Within r2SCAN, Pt2Cu3Zn (P21/m) is found to have an unscreened Drude plasma energy of 5.91 eV, a minimum unscreened ħω_p over polarizations of 5.64 eV, a plasmonic FOM (−Re ε/Im ε) at 633 nm of 0.62, an absorptance averaged over the solar spectrum in the opaque limit of 32 %, a luminous transmittance of a 10 nm thick film of 29 % and a spectral width of the hyperbolic regime of 0.00 eV.
Within r2SCAN, Pt<sub>6</sub>Y<sub>5</sub>Zr (Immm) is found to have an unscreened Drude plasma energy of 5.19 eV, a minimum unscreened ħω_p over polarizations of 4.44 eV, a lowest volume plasmon energy E<sub>p</sub> of 10.98 eV, a plasmonic FOM (−Re ε/Im ε) at 633 nm of 0.24, an absorptance averaged over the solar spectrum in the opaque limit of 40 % and a luminous transmittance of a 10 nm thick film of 40 %.
Within r2SCAN, CCo<sub>2</sub>NiZn (P4/mmm) is found to have an unscreened Drude plasma energy of 1.54 eV, a minimum unscreened ħω_p over polarizations of 1.35 eV, a lowest volume plasmon energy E<sub>p</sub> of 16.51 eV, a plasmonic FOM (−Re ε/Im ε) at 633 nm of 0.25, an absorptance averaged over the solar spectrum in the opaque limit of 45 % and a luminous transmittance of a 10 nm thick film of 29 %.
Within r2SCAN, Ge<sub>3</sub>PtY<sub>3</sub> (C2/m) is found to have an unscreened Drude plasma energy of 2.57 eV, a minimum unscreened ħω_p over polarizations of 2.20 eV, a lowest volume plasmon energy E<sub>p</sub> of 15.20 eV, an absorptance averaged over the solar spectrum in the opaque limit of 51 %, a luminous transmittance of a 10 nm thick film of 31 % and a spectral width of the hyperbolic regime of 0.00 eV.
Y2MgZrO (P4/mmm) was studied in r2SCAN, where its unscreened Drude plasma energy equals 3.85 eV, its lowest volume plasmon energy E<sub>p</sub> equals 8.14 eV, its absorptance averaged over the solar spectrum in the opaque limit equals 47 %, its luminous transmittance of a 10 nm thick film equals 25 %, its spectral width of the hyperbolic regime equals 0.00 eV and its average interband contribution to Im(ε) in the 800–2500 nm range equals 22.
Co<sub>5</sub>Ni<sub>4</sub> (I4/mmm) was studied in r2SCAN, where its unscreened Drude plasma energy equals 6.50 eV, its lowest volume plasmon energy E<sub>p</sub> equals 12.10 eV, its plasmonic FOM (−Re ε/Im ε) at 633 nm equals 0.49, its absorptance averaged over the solar spectrum in the opaque limit equals 28 %, its luminous transmittance of a 10 nm thick film equals 20 % and its spectral width of the hyperbolic regime equals 0.00 eV.
Within r2SCAN, AlHf<sub>6</sub>Zr (Amm2) is found to have an unscreened Drude plasma energy of 3.07 eV, a minimum unscreened ħω_p over polarizations of 2.51 eV, a lowest volume plasmon energy E<sub>p</sub> of 16.58 eV, a plasmonic FOM (−Re ε/Im ε) at 633 nm of 0.27, an absorptance averaged over the solar spectrum in the opaque limit of 38 % and a luminous transmittance of a 10 nm thick film of 23 %.
Within r2SCAN, Nb2Ru2In (Cmcm) is found to have an unscreened Drude plasma energy of 2.76 eV, a minimum unscreened ħω_p over polarizations of 1.54 eV, a lowest volume plasmon energy E<sub>p</sub> of 15.38 eV, an absorptance averaged over the solar spectrum in the opaque limit of 41 %, a luminous transmittance of a 10 nm thick film of 12 % and a spectral width of the hyperbolic regime of 0.00 eV.
Cu<sub>2</sub>La<sub>3</sub>Pd<sub>7</sub> (R-3m) was studied in r2SCAN, where its unscreened Drude plasma energy equals 2.88 eV, its minimum unscreened ħω_p over polarizations equals 2.51 eV, its lowest volume plasmon energy E<sub>p</sub> equals 9.24 eV, its plasmonic FOM (−Re ε/Im ε) at 633 nm equals 0.04, its absorptance averaged over the solar spectrum in the opaque limit equals 42 % and its luminous transmittance of a 10 nm thick film equals 22 %.
CuGa<sub>2</sub>MgRh<sub>4</sub> (P4/mmm) was studied in r2SCAN, where its unscreened Drude plasma energy equals 5.16 eV, its minimum unscreened ħω_p over polarizations equals 4.76 eV, its lowest volume plasmon energy E<sub>p</sub> equals 18.82 eV, its plasmonic FOM (−Re ε/Im ε) at 633 nm equals 0.03, its absorptance averaged over the solar spectrum in the opaque limit equals 40 % and its luminous transmittance of a 10 nm thick film equals 27 %.
AuBaZn (C2/m) was studied in r2SCAN, where its unscreened Drude plasma energy equals 3.61 eV, its minimum unscreened ħω_p over polarizations equals 2.79 eV, its lowest volume plasmon energy E<sub>p</sub> equals 7.43 eV, its plasmonic FOM (−Re ε/Im ε) at 633 nm equals 0.46, its absorptance averaged over the solar spectrum in the opaque limit equals 39 % and its luminous transmittance of a 10 nm thick film equals 36 %.
Within r2SCAN, BaCa2Ga4 (Immm) is found to have an unscreened Drude plasma energy of 3.01 eV, a minimum unscreened ħω_p over polarizations of 2.49 eV, a lowest volume plasmon energy E<sub>p</sub> of 10.94 eV, an absorptance averaged over the solar spectrum in the opaque limit of 52 %, a luminous transmittance of a 10 nm thick film of 35 % and a spectral width of the hyperbolic regime of 0.00 eV.
Within r2SCAN+rVV10, La<sub>6</sub>NP<sub>2</sub>Se<sub>3</sub> (C2/m) is found to have an unscreened Drude plasma energy of 3.50 eV, a minimum unscreened ħω_p over polarizations of 3.09 eV, a lowest volume plasmon energy E<sub>p</sub> of 1.57 eV, a width of the transparency window above the plasmon of 0.53 eV, an absorptance averaged over the solar spectrum in the opaque limit of 61 % and a luminous transmittance of a 10 nm thick film of 75 %.
Within r2SCAN, La2NiZn (P21/m) is found to have an unscreened Drude plasma energy of 2.57 eV, a minimum unscreened ħω_p over polarizations of 2.08 eV, a lowest volume plasmon energy E<sub>p</sub> of 11.75 eV, a plasmonic FOM (−Re ε/Im ε) at 633 nm of 0.28, an absorptance averaged over the solar spectrum in the opaque limit of 39 % and a luminous transmittance of a 10 nm thick film of 27 %.
Within r2SCAN, AgCa<sub>2</sub>Ga<sub>3</sub> (Cm) is found to have an unscreened Drude plasma energy of 4.03 eV, a minimum unscreened ħω_p over polarizations of 3.28 eV, a lowest volume plasmon energy E<sub>p</sub> of 12.61 eV, a plasmonic FOM (−Re ε/Im ε) at 633 nm of 0.02, an absorptance averaged over the solar spectrum in the opaque limit of 42 % and a luminous transmittance of a 10 nm thick film of 20 %.
Within r2SCAN, silver subfluoride (Ag<sub>2</sub>F) (P-3m1) is found to have an unscreened Drude plasma energy of 4.78 eV, a minimum unscreened ħω_p over polarizations of 2.27 eV, a lowest volume plasmon energy E<sub>p</sub> of 2.22 eV, an interband absorption edge of 2.46 eV, a width of the transparency window above the plasmon of 0.24 eV and an absorptance averaged over the solar spectrum in the opaque limit of 46 %.
Within r2SCAN, AgSnTb (P6<sub>3</sub>mc) is found to have an unscreened Drude plasma energy of 1.86 eV, a minimum unscreened ħω_p over polarizations of 1.29 eV, a lowest volume plasmon energy E<sub>p</sub> of 13.05 eV, an absorptance averaged over the solar spectrum in the opaque limit of 50 %, a luminous transmittance of a 10 nm thick film of 18 % and a spectral width of the hyperbolic regime of 0.01 eV.
Within r2SCAN, BaRh2B2 (Fddd) is found to have an unscreened Drude plasma energy of 2.45 eV, a minimum unscreened ħω_p over polarizations of 2.22 eV, a lowest volume plasmon energy E<sub>p</sub> of 12.46 eV, an absorptance averaged over the solar spectrum in the opaque limit of 53 %, a luminous transmittance of a 10 nm thick film of 25 % and a spectral width of the hyperbolic regime of 0.00 eV.
Ga<sub>5</sub>Ru<sub>6</sub>Ta (Cmmm) was studied in r2SCAN, where its unscreened Drude plasma energy equals 4.51 eV, its minimum unscreened ħω_p over polarizations equals 4.06 eV, its lowest volume plasmon energy E<sub>p</sub> equals 21.26 eV, its absorptance averaged over the solar spectrum in the opaque limit equals 48 %, its luminous transmittance of a 10 nm thick film equals 29 % and its spectral width of the hyperbolic regime equals 0.00 eV.
AgMg<sub>4</sub>SrZn<sub>2</sub> (R-3m) was studied in r2SCAN, where its unscreened Drude plasma energy equals 5.42 eV, its minimum unscreened ħω_p over polarizations equals 3.48 eV, its lowest volume plasmon energy E<sub>p</sub> equals 9.98 eV, its plasmonic FOM (−Re ε/Im ε) at 633 nm equals 1.0, its absorptance averaged over the solar spectrum in the opaque limit equals 24 % and its luminous transmittance of a 10 nm thick film equals 24 %.
Ca3ZnGa3 (C2/m) was studied in r2SCAN, where its unscreened Drude plasma energy equals 3.18 eV, its minimum unscreened ħω_p over polarizations equals 2.45 eV, its lowest volume plasmon energy E<sub>p</sub> equals 12.39 eV, its plasmonic FOM (−Re ε/Im ε) at 633 nm equals 0.30, its absorptance averaged over the solar spectrum in the opaque limit equals 43 % and its luminous transmittance of a 10 nm thick film equals 30 %.
AsC<sub>2</sub>InNb<sub>4</sub> (P-6m2) was studied in r2SCAN, where its unscreened Drude plasma energy equals 4.14 eV, its minimum unscreened ħω_p over polarizations equals 2.61 eV, its lowest volume plasmon energy E<sub>p</sub> equals 20.42 eV, its absorptance averaged over the solar spectrum in the opaque limit equals 46 %, its luminous transmittance of a 10 nm thick film equals 21 % and its spectral width of the hyperbolic regime equals 0.00 eV.
RhPd5 (Cmmm) was studied in r2SCAN, where its unscreened Drude plasma energy equals 6.14 eV, its minimum unscreened ħω_p over polarizations equals 5.67 eV, its lowest volume plasmon energy E<sub>p</sub> equals 7.92 eV, its plasmonic FOM (−Re ε/Im ε) at 633 nm equals 0.82, its absorptance averaged over the solar spectrum in the opaque limit equals 24 % and its luminous transmittance of a 10 nm thick film equals 19 %.
Within r2SCAN, Si<sub>5</sub>Yb<sub>3</sub> (P-62m) is found to have an unscreened Drude plasma energy of 2.84 eV, a minimum unscreened ħω_p over polarizations of 2.64 eV, a lowest volume plasmon energy E<sub>p</sub> of 16.26 eV, an absorptance averaged over the solar spectrum in the opaque limit of 47 %, a luminous transmittance of a 10 nm thick film of 22 % and a spectral width of the hyperbolic regime of 0.00 eV.